Calculated properties

| Formula | Space group | Method | Unit-cell volume [Å³] | Number of atoms in the cell |
|---|---|---|---|---|
| hexagonal Co5Fe | P-62m | PET-OMat-S (machine-learned potential) | 65.23 | 6 |